Simulation summary

Ag2CdSiS4 (space group P21/c) by r2SCAN meta-GGA -> volume of the conventional unit cell 708.5 Å³, number of formula units Z 4, volume per atom 22.14 Å³
NbMo2WS8 (niobium molybdenum tungsten sulfide) (space group Imm2) by optB88-vdW -> cell volume V 451.2 Å³, number of atoms in the cell 24, volume per atom 18.80 Å³
intermetallic OsIr3PtBe3 (space group P4mm) by GGA-PBEsol -> unit cell volume 92.72 Å³, number of atoms in the cell 8
CsLaS2 (cesium lanthanum sulfide) (space group R-3m) by BLYP -> unit-cell volume (hexagonal axes, 12 atoms) 419.6 Å³
Ni17O24 (nickel oxide) (space group P2/m) by r2SCAN+U -> volume of the unit cell (41 atoms) 410.0 Å³, volume per atom 10.00 Å³
Ta5Bi (space group Cmmm) by GGA-PBEsol -> volume of the conventional unit cell 222.9 Å³, number of formula units Z 2, volume per atom 18.57 Å³
ε-FeSi-type NiSi by MACE-MPA-0 (machine-learned potential) -> cell volume V 89.61 Å³, number of formula units Z 4
BaSrCa4P2Bi2 (space group I4mm) by MS2 -> volume of the conventional unit cell 728.3 Å³, number of atoms in the cell 20
Ta3SnH2 (tantalum tin hydride) (space group Ama2) by r2SCAN meta-GGA -> cell volume V 315.4 Å³, number of formula units Z 4, volume per atom 13.14 Å³
GeTe (space group R-3m) by DFT-LDA -> unit cell volume (hexagonal axes) 321.3 Å³, number of formula units Z 6
Rb2ZrCl2I4 (space group C2/m) by HSE06 hybrid DFT -> volume of the conventional unit cell (Z = 2) 726.2 Å³
NaMnNbO3 (sodium manganese niobium oxide) (space group P3m1) by r2SCAN+U -> unit cell volume 68.70 Å³, number of atoms in the cell 6